- Pb3Sn2Si3 in No. 35: PET-MAD-S 1.6 (machine-learned potential) unit cell volume (16 atoms) 496.9 Å³
- La4Te2SeS in No. 10: SOGGA cell volume (8 atoms) 229.9 Å³
- CdCs2Te2 in No. 72: SevenNet-0+D3(BJ) (machine-learned potential) volume of the unit cell 893.3 Å³, number of formula units Z 4
- Re4W3Al4NaO27 in No. 7: r2SCAN volume of the unit cell (Z = 2) 1011 Å³
- CdHgS2 in P3m1: PET-OMat-S (machine-learned potential) conventional cell volume (8 atoms) 212.6 Å³
- Pt2GeSi in No. 11: PBEsol cell volume V (8 atoms) 126.2 Å³
- NiZr2P2 in No. 194: r2SCAN cell volume 160.5 Å³, number of formula units Z 2
- CaMg2AsSb in P3m1: PBEsol cell volume 126.5 Å³, number of atoms in the cell 5
- Cu2Pt in No. 164: SevenNet-l3i5 (machine-learned potential) unit-cell volume (6 atoms) 80.46 Å³
- In5Cu2 in No. 12: PBEsol volume of the unit cell 293.9 Å³, number of atoms in the cell 14
- Bi3O2S3 in No. 139: HSEsol unit cell volume 642.2 Å³, number of formula units Z 4
- rocksalt tin(II) selenide in No. 225: PET-OMat-S (machine-learned potential) unit cell volume (8 atoms) 222.2 Å³
- 15R-zinc(II) sulfide: PBE+D3(BJ) unit cell volume (hexagonal axes) 587.2 Å³, number of atoms in the cell 30
- PtSr2H4 in No. 139: PET-OMAD-S (machine-learned potential) unit cell volume 197.0 Å³, number of formula units Z 2, volume per atom 14.07 Å³
- InGa3BP5 in R3m: PET-MAD-S 1.6+D3(BJ) (machine-learned potential) unit cell volume (hexagonal axes, Z = 3) 576.5 Å³
- RuAu2Br6 in No. 148: LDA conventional cell volume (hexagonal axes, Z = 3) 638.1 Å³